Computed values

Formula  Space group  Method  Result
CrPd$_{12}$Sn$_{3}$ intermetallic  P4/mmm  r²SCAN  energy above the ground-state hull 15 meV per atom; cohesion energy 4.30 eV atom⁻¹; density of states at the Fermi level 0.55 per eV per atom; γ$_{band}$ 20.6 mJ/(mol K²); ρ$_{calc}$ 11.13 g/cm^3; formation energy with SOC -0.395 eV atom⁻¹
Fr$_{3}$AuPo  P6$_{3}$/m  r2SCAN+rVV10  energy above the ground-state hull 15 meV per atom; density of states at the Fermi level 0.15 per eV per atom; γ$_{band}$ 1.80 mJ/(mol K²); ρ$_{calc}$ 7.18 g/cm^3; formation energy with SOC -0.702 eV atom⁻¹
Y2Ru5ZnB2  P4/mbm  r²SCAN  energy above the ground-state hull 53 meV per atom; cohesion energy 5.74 eV atom⁻¹; density of states at the Fermi level 0.85 per eV per atom; γ$_{band}$ 20.1 mJ/(mol K²); ρ$_{calc}$ 9.13 g/cm^3
HfNb$_{3}$C$_{4}$ (hafnium niobium carbide)  Pm$\bar{3}$m  PBEsol, harmonic, at constant volume  vibrational heat capacity at 298 K from PBEsol harmonic phonon calculations 147.2 J/(mol K)
YCoGe$_{2}$ (yttrium cobalt germanide)  Cmcm  PBEsol+DMFT  coefficient of the T-linear term in the electronic heat capacity 4.928 mJ/(mol K²)
AgCuO$_{2}$ (silver copper oxide)  C2/m  PBEsol+DMFT  coefficient of the T-linear term in the electronic heat capacity 8.700 mJ/(mol K²)
Zr$_{6}$GaC$_{4}$ (zirconium gallium carbide)  Cmcm  r²SCAN  energy above the ground-state hull 0.0 meV per atom; cohesion energy 7.05 eV atom⁻¹; density of states at the Fermi level 0.31 per eV per atom; γ$_{band}$ 8.0 mJ/(mol K²); ρ$_{calc}$ 6.59 g/cm^3
ZnNi$_{2}$Sb (zinc nickel antimonide)  Fm$\bar{3}$m  PBEsol+DMFT  coefficient of the T-linear term in the electronic heat capacity 3.528 mJ/(mol K²)